Calculations on bcc Nd (Im-3m) with DFT-r2SCAN yield an energy above hull of 112 meV/atom, a states at Fermi level of 1.52 per eV per atom, an unenhanced Sommerfeld coefficient of 3.59 mJ/(mol K²), a density of 6.68 g/cm³ and a net moment without 4f moments of 0.50 μB per formula unit. As measured, Nd (Im-3m) has a density of 6.8 g/cm³ (bcc). As measured, Nd (dhcp, P63/mmc) has a Sommerfeld coefficient of 58 mJ/(mol K²) (apparent low-temperature linear term, magnetically ordered state, heat capacity). Calculations on rock-salt ZrN (Fm-3m) with PET-MAD corrected by r2SCAN, by thermodynamic integration yield a melting point of 3799 K, a heat of fusion by a potential corrected by DFT of 126.0 kJ/mol and a change of volume on melting by a potential corrected by DFT of 26.3 %. In experiments on it, the melting point is 3000 °C. Calculations on Al2YN3 (Cmc21, no. 36) with DFT-r2SCAN yield an isochoric heat capacity (50 K) of 10.2 J/(mol K), an isochoric heat capacity (100 K) of 30.6 J/(mol K), an isochoric heat capacity (200 K) of 72.6 J/(mol K), an isochoric heat capacity (298 K) of 100.8 J/(mol K), an isochoric heat capacity (600 K) of 133.8 J/(mol K) and an isochoric heat capacity (1000 K) of 143.4 J/(mol K). Calculations on GaCoMn4 (C2/m, no. 12) with PBEsol+DMFT yield an electronic heat capacity coefficient γ of 68.76 mJ/(mol K²). Calculations on Ti2HfZr3GeSi2 (Amm2, no. 38) with PBEsol+DMFT yield an electronic heat capacity coefficient γ of 13.518 mJ/(mol K²). Calculations on lutetium dodecaboride (LuB12) (Fm-3m, no. 225) with DFT-r2SCAN yield an energy above hull of 0.0 meV/atom, a cohesive energy of 6.31 eV/atom, a states at Fermi level of 0.07 per eV per atom, an unenhanced Sommerfeld coefficient of 2.2 mJ/(mol K²) and a density of 4.91 g/cm³. In experiments on it, the Sommerfeld coefficient is 4.2 mJ/(mol K²) (specific heat) and the density is 4.868 g/cm³ (UB12 type). Calculations on La2Au3In5 (Cmc21) with DFT-r2SCAN yield an energy above hull of 0.0 meV/atom, a cohesive energy of 3.69 eV/atom, a states at Fermi level of 0.42 per eV per atom, an unenhanced Sommerfeld coefficient of 9.9 mJ/(mol K²), a density of 9.98 g/cm³ and a formation energy with spin-orbit coupling of -0.695 eV/atom. With r2SCAN+rVV10, we obtain for a-C65B26N9 (mass density 2.382 g cm⁻³) (remark: a learned potential made the glass) a vibrational entropy at 300 K of 0.759 k_B per atom and a zero-point energy of 152 meV/atom. With DFT-r2SCAN, we obtain for In2Ni2Ba (P4/nmm, no. 129) an energy above hull of 195 meV/atom, a cohesive energy of 3.43 eV/atom, a states at Fermi level of 0.69 per eV per atom, an unenhanced Sommerfeld coefficient of 8.10 mJ/(mol K²) and a density of 7.17 g/cm³. With DFT-r2SCAN, we obtain for Ca3WO6 (R-3) an isochoric heat capacity (50 K) of 23 J/(mol K), an isochoric heat capacity (100 K) of 76 J/(mol K), an isochoric heat capacity (200 K) of 155 J/(mol K), an isochoric heat capacity (298 K) of 194 J/(mol K), an isochoric heat capacity (600 K) of 233 J/(mol K) and an isochoric heat capacity (1000 K) of 243 J/(mol K). Calculations on Co2PtRh12 (I4/m) with PBEsol+DMFT yield an electronic heat capacity coefficient γ of 91.84 mJ/(mol K²). With PBEsol+DMFT, we obtain for a thin film exposing the (100) face of Co5Cr (roughly 7 Å in thickness, a {110} face of the cubic parent, outermost cobalt substituted with rhodium) an electronic heat capacity coefficient γ of 37.176 mJ/(mol K²).